Computed values

- anhydrous oxalic acid (P2_1/c): a symmetry test for polarity (on r2SCAN+D4's structure) ideal switching field 0.0 MV/cm
- GeF3 (P-1): a symmetry test for polarity (on r2SCAN's structure) ideal switching field 0.0 MV/cm
- PbHgI4 (P1): a switching path (energies and Berry phases in r2SCAN+rVV10) ideal switching field 1.5 MV/cm
- copper monoiodide (P3m1): a switching path (energies and Berry phases in r2SCAN+rVV10) ideal switching field 284.7 MV/cm
- monoclinic ferroelectric tin hexathiohypodiphosphate: a switching path (energies and Berry phases in r2SCAN+rVV10) ideal switching field 5.9 MV/cm
- ε-iron(III) oxyhydroxide: a switching path (energies and Berry phases in r2SCAN+rVV10) ideal switching field 25.0 MV/cm
- K5Ti3O6F5 (P2_1): a switching path (energies and Berry phases in r2SCAN+rVV10) ideal switching field 4.7 MV/cm
- AgZnScSe3 (R3m): a switching path (energies and Berry phases in r2SCAN) ideal switching field 104.9 MV/cm
- MoO3·H2O (P21): a switching path (energies and Berry phases in r2SCAN+rVV10) ideal switching field 16.7 MV/cm
- dreyerite (bismuth vanadium tetraoxide): a symmetry test for polarity (on r2SCAN's structure) ideal switching field 0.0 MV/cm
- guyanaite (chromium(III) oxyhydroxide) (Pmn2_1): a switching path (energies and Berry phases in r2SCAN+rVV10) ideal switching field 18.1 MV/cm
- LiMnF3 (R3c): a switching path (energies and Berry phases in r2SCAN+U) ideal switching field 13.8 MV/cm
- AcBiFe2O6 (R3): a switching path (energies and Berry phases in r2SCAN+rVV10) ideal switching field 9.2 MV/cm